Computed values

## Mn2PaGe2 in I4/mmm, tetragonal
r2SCAN meta-GGA results
volume: 17.8 Å³ per atom

## Bi2AuSm in P4/nmm, tetragonal
r2SCAN+rVV10 results
electrons per atom (filled shells, Bi 6p): 3.4
band centre from the Fermi level (filled shells, Bi 6p): -2.95 eV

## Fm-3m RbI(110) on F-43m GaN(110)
r2SCAN+rVV10 results
work of separation: 0.38 J/m²
shortest distance across: 2.77 Å
interface dipole: -1.32 eV

## Al3Ti4 in P6/mmm, hexagonal
EAM (force field) results
remark: doubtful: it relaxed to a cell whose proportions differ from the given one's by over 8%
elastic constant C44: 31.02 GPa
Poisson's ratio (Hill average): 0.340
longitudinal speed of sound in a polycrystal: 6.849 km/s
transverse speed of sound in a polycrystal: 3.372 km/s
elastic Debye temperature: 440.4 K

## TiHfS4 in P2/m, monoclinic, mobile holes (h⁺)
r2SCAN + spin-orbit coupling results
remark: The undoped crystal's own electrons and holes change the coefficient by 10 μV/K or more up to 10¹⁹ per cm³ at 600 K and up to 10¹⁹ at 900 K, and the second set's often at heavier doping and lower temperature too. Those values hang on the gap, and on giving electrons and holes the same relaxation time. r2SCAN usually makes a gap too narrow. HSE06 gives these bands a gap of 1.08 eV
highest power factor over relaxation time (300 K): 15 ×10¹⁰ W/(m K² s)
highest power factor over relaxation time (600 K): 38 ×10¹⁰ W/(m K² s)
highest power factor over relaxation time (900 K): 67 ×10¹⁰ W/(m K² s)

## Al2Pt2LaSc in P-3m1, trigonal, P = 4 GPa
r2SCAN meta-GGA results
density of states within about 0.2 eV of the Fermi level: 0.640 states/eV per atom

## Cu2IrLa2 in C2/m, monoclinic
r2SCAN meta-GGA results
electrons per atom (filled shells, La 5d): 2.2
band centre from the Fermi level (filled shells, La 5d): -2.31 eV
electrons per atom (filled shells, La 4f): 0.2
band centre from the Fermi level (filled shells, La 4f): -1.98 eV
electrons per atom (filled shells, Ir 5d): 8.1
band centre from the Fermi level (filled shells, Ir 5d): -2.48 eV

## B2NAs in P-4m2, tetragonal
r2SCAN meta-GGA results
volume: 9.6 Å³ per atom

## VSb2Se4 in C2/m, at 600 K
r2SCAN+rVV10 results
lattice thermal conductivity: 1.0 W/(m K)
isotopically pure lattice thermal conductivity: 1.0 W/(m K)
lattice thermal conductivity in 100 nm grains: 0.92 W/(m K)
lattice thermal diffusivity: 0.66 mm²/s
isochoric heat capacity: 1.57 MJ/(m³ K)
heat capacity weighted anharmonic linewidth percent of frequency: 4.5

## GeAsSe in C2/m, monoclinic, point defect O_Se, Δμ at the growth limit of lowest defect ΔHf
r2SCAN+rVV10 with HSE06 band edges results
formation energy with Fermi level at valence band top (charge 0): 0.90 eV

## BaAs2O6 in C2/c, monoclinic
r2SCAN meta-GGA results
mean electron mass: 0.53 electron masses

## C54 titanium disilicide, diffusion of the Ge_Si-V_Si complex
r2SCAN meta-GGA results
migration barrier (along [3 -1 0]): 0.79 eV
top of the highest hop in which the guest moves: 0.59 eV
upper bound on the migration barrier (in all three dimensions): 0.85 eV